| Compound | Symmetry | Method | Result |
|---|---|---|---|
| TlAgI2 | I4/mcm | r²SCAN+rVV10, harmonic | highest r2SCAN phonon frequency 133 cm-1; DFT (r2SCAN) vibrational entropy at T = 298 K 235.2 J/(mol K); frequency of the leading phonon instability in r²SCAN (negative, 0 if no mode is unstable) 0 cm-1; 1D u_rms(Ag) at 0 K (r2SCAN) 0.0591 Å; silver phonon band centre ωav (r2SCAN) 64 cm-1; r²SCAN average force constant of silver 34 N/m |
| Mg2GeS4 | No. 62 | r²SCAN+rVV10, harmonic | highest r2SCAN phonon frequency 456 cm-1; DFT (r2SCAN) vibrational entropy at T = 298 K 179.9 J/(mol K); frequency of the leading phonon instability in r²SCAN (negative, 0 if no mode is unstable) 0 cm-1; 1D u_rms(Ge) at 0 K (r2SCAN) 0.0405 Å; germanium phonon band centre ωav (r2SCAN) 215 cm-1; r²SCAN average force constant of germanium 277 N/m |
| La2PI2 | No. 164 | r²SCAN+rVV10, harmonic | highest r2SCAN phonon frequency 273 cm-1; DFT (r2SCAN) vibrational entropy at T = 298 K 211.5 J/(mol K); ω of the most imaginary phonon mode (vdW-corrected r2SCAN, negative, 0 if absent) 0 cm-1 |
| InGaTe | P3m1 | r²SCAN+rVV10, harmonic | highest r2SCAN phonon frequency 141 cm-1; DFT (r2SCAN) vibrational entropy at T = 298 K 147.9 J/(mol K); frequency of the leading phonon instability in r²SCAN (negative, 0 if no mode is unstable) 0 cm-1; 1D u_rms(Te) at 0 K (r2SCAN) 0.042 Å; tellurium phonon band centre ωav (r2SCAN) 85 cm-1; r²SCAN average force constant of tellurium 59 N/m |
| PdSbAs | No. 198 | r²SCAN+rVV10, harmonic | highest r2SCAN phonon frequency 234 cm-1; DFT (r2SCAN) vibrational entropy at T = 298 K 102.6 J/(mol K); frequency of the leading phonon instability in r²SCAN (negative, 0 if no mode is unstable) 0 cm-1; 1D u_rms(Sb) at 0 K (r2SCAN) 0.0346 Å; antimony phonon band centre ωav (r2SCAN) 138 cm-1; r²SCAN average force constant of antimony 157 N/m |
| AgS2 | No. 205 | r²SCAN+rVV10, harmonic | highest r2SCAN phonon frequency 549 cm-1; DFT (r2SCAN) vibrational entropy at T = 298 K 102.9 J/(mol K); frequency of the leading phonon instability in r²SCAN (negative, 0 if no mode is unstable) 0 cm-1; 1D u_rms(Ag) at 0 K (r2SCAN) 0.0447 Å; silver phonon band centre ωav (r2SCAN) 93 cm-1; r²SCAN average force constant of silver 68 N/m |
| CuAu-ordered Ga2SbAs | No. 115 | r²SCAN+rVV10, harmonic | highest r2SCAN phonon frequency 260 cm-1; DFT (r2SCAN) vibrational entropy at T = 298 K 140.8 J/(mol K); frequency of the leading phonon instability in r²SCAN (negative, 0 if no mode is unstable) 0 cm-1; 1D u_rms(Sb) at 0 K (r2SCAN) 0.0375 Å; antimony phonon band centre ωav (r2SCAN) 138 cm-1; r²SCAN average force constant of antimony 173 N/m |
| In3Te4 | No. 166 | r²SCAN+rVV10, harmonic | highest r2SCAN phonon frequency 159 cm-1; DFT (r2SCAN) vibrational entropy at T = 298 K 338.1 J/(mol K); ω of the most imaginary phonon mode (vdW-corrected r2SCAN, negative, 0 if absent) 0 cm-1 |
| TaSe3 | No. 11 | r²SCAN+rVV10, harmonic | highest r2SCAN phonon frequency 267 cm-1; DFT (r2SCAN) vibrational entropy at T = 298 K 136.8 J/(mol K); ω of the most imaginary phonon mode (vdW-corrected r2SCAN, negative, 0 if absent) 0 cm-1 |
| ZnTeO4 | No. 13 | r²SCAN+rVV10, harmonic | highest r2SCAN phonon frequency 824 cm-1; DFT (r2SCAN) vibrational entropy at T = 298 K 108.6 J/(mol K); frequency of the leading phonon instability in r²SCAN (negative, 0 if no mode is unstable) 0 cm-1; 1D u_rms(Te) at 0 K (r2SCAN) 0.0282 Å; tellurium phonon band centre ωav (r2SCAN) 252 cm-1; r²SCAN average force constant of tellurium 711 N/m |
| InSb4Te7 | No. 164 | r²SCAN+rVV10, harmonic | highest r2SCAN phonon frequency 172 cm-1; DFT (r2SCAN) vibrational entropy at T = 298 K 584 J/(mol K); frequency of the leading phonon instability in r²SCAN (negative, 0 if no mode is unstable) 0 cm-1; 1D u_rms(Te) at 0 K (r2SCAN) 0.0415 Å; tellurium phonon band centre ωav (r2SCAN) 88 cm-1; r²SCAN average force constant of tellurium 63 N/m |